Computed values

Within PBEsol+D3, Mg$_{5}$ZnO$_{6}$ (No. 164) is found to have an atomic volume of 9.4 Å3/atom.
Within DFT-HSE06, Ti$_{3}$TaGa$_{2}$C$_{2}$ (No. 156) is found to have an atomic volume of 13.6 Å3/atom.